Computed values

formula  space group  functional  remark  result
In4N2PSb  Cm  PET-OMat-S (machine-learned potential)  -  cell volume V (Z = 2) 365.7 Å³
Ni4GaSi7  I41/a  r²SCAN  -  unit cell volume 629.3 Å³; number of formula units Z 4
Sr2Sn2Se3S  Cm  PBEsol  -  cell volume 444.9 Å³; number of formula units Z 2
CdZnAlIn3O8  R3m  r²SCAN  -  volume of the conventional unit cell (hexagonal axes) 523.0 Å³; number of formula units Z 3; volume per atom 12.45 Å³
Li2RhAl  F-43m  vdW-DF  -  cell volume V 225.7 Å³; number of atoms in the cell 16
Cd3BeSe4  I-42m  r2SCAN+rVV10  -  unit cell volume 399.7 Å³; number of formula units Z 2
SnPbYI7  Cm  r²SCAN  -  unit cell volume 850.5 Å³; number of atoms in the cell 20; volume per atom 42.52 Å³
BaCuGa3  I4mm  r2SCAN+rVV10  -  unit-cell volume (10 atoms) 209.2 Å³
Nb2Mo2CN3  P2/m  PBE  -  volume of the conventional unit cell 83.57 Å³; number of formula units Z 1
ZnFe7N2  I4/mmm  PBEsol  -  volume of the unit cell (20 atoms) 211.6 Å³
rocksalt MgS  -  PET-MAD-S 1.6 (machine-learned potential)  -  unit cell volume 141.2 Å³; number of formula units Z 4
Y5AgGa4  P4/mmm  r²SCAN  -  cell volume V 229.3 Å³; number of formula units Z 1
Cu2Zn3O5  R3m  LDA  doubtful  unit cell volume (hexagonal axes) 335.5 Å³; number of formula units Z 3
LuMg2RuO6  R3  r²SCAN  -  unit cell volume (hexagonal axes, Z = 3) 332.4 Å³
Sr2Ca2Sb2O  I4/mmm  r²SCAN  -  volume of the conventional unit cell 388.5 Å³; number of atoms in the cell 14
Nb4Ga2BC  P-31m  PBEsol  -  volume of the conventional unit cell 347.1 Å³; number of formula units Z 3
Rb2Ge2Se5  C2/c  r²SCAN  -  volume of the conventional unit cell (Z = 8) 2452 Å³
57R-SiC  R3m  non-SCC DFTB (tight binding)  -  unit cell volume (hexagonal axes, 114 atoms) 1202 Å³; volume per atom 10.54 Å³
In2Ga6P6SbAs  P1  r²SCAN  -  cell volume V (16 atoms) 365.5 Å³; volume per atom 22.85 Å³
Ag2AlBO4  I-4  r²SCAN  -  volume of the unit cell 173.8 Å³; number of atoms in the cell 16
AgPS  Pnma  HSE06  -  cell volume 252.2 Å³; number of formula units Z 4; volume per atom 21.02 Å³
GaAl3N2P2  P3m1  PBEsol  -  cell volume V 122.1 Å³; number of formula units Z 1
NaMnBO3  C2/c  r2SCAN+U  -  unit-cell volume (Z = 4) 258.7 Å³
Si4GeCSn2  Pm  PET-OMat-S (machine-learned potential)  -  unit-cell volume 171.0 Å³; number of atoms in the cell 8; volume per atom 21.38 Å³